compound, symmetry, case, functional, result, expt.
Ga4Au2Ca3, C2/m, -, r2SCAN, absorption of a small sphere in water (400 to 700 nm) 20 μm²/μm³; absorption of a small sphere in water (700 to 1350 nm) 5.1 μm²/μm³, -
Ga4Zn6OsNi13, P1, -, r2SCAN, net magnetic moment 0.00 μB/atom, -
PtNiAl2, Pm-3m, -, PBEsol, formation energy -0.82 eV/atom, -
ScGe on SiGe (110), -, -, r2SCAN, interface energy 0.931 J/m², -
Pd2AgSe3, P-3m1, -, r2SCAN, states at the Fermi level per eV per atom of its element (Ag 4d) 0.018; states at the Fermi level per eV per atom of its element (Pd 4d) 0.033; states at the Fermi level per eV per atom of its element (Se 4p) 0.073, -
Cu2PtPd, Fm-3m, -, r2SCAN, mean Bader charge (Pd) -0.15 e; mean Bader charge (Pt) -0.54 e; mean Bader charge (Cu) 0.35 e, -
ordered CsNaCdTe1.5Se0.5, C2, -, HSE06, calculated band gap 2.04 eV, -
UHgI6, P-1, -, r2SCAN+rVV10, electron density of states mass 13 m_e; effective density of conduction states at 300 K 1.1e+21 per cm³; distance to the next conduction band of its spin 0.01 eV; distance to the conduction bottom of the other spin 0.34 eV; hole mass 13 m_e; hole mass within layers 16 m_e, -
Au8Ag3Pd, P-1, -, r2SCAN, plasma frequency 7.24 eV; rms Fermi velocity 11.5 ×10⁵ m/s; resistivity times mean free path 11.1 ×10⁻¹⁶ Ω m²; lowest plasma frequency 6.44 eV; highest plasma frequency 7.91 eV; resistivity times mean free path along best axis 9.54 ×10⁻¹⁶ Ω m², -
RhRuCaSi2, I-4m2, -, r2SCAN, interband ε2 (3 eV) 12; interband ε2 (5 eV) 6.1, -
Zn2MgS2Se(100) slab, Imm2, d_slab = 3.9 Å, HSE06, mean distance to the nearest neighbour 2.294 Å; distance between the film's outermost nuclei 2.570 Å; shortest distance between two atoms 2.251 Å, -
NaCl-type SrSe, -, -, vdW-DF3-opt2, bulk modulus 45 GPa, bulk modulus = 45 GPa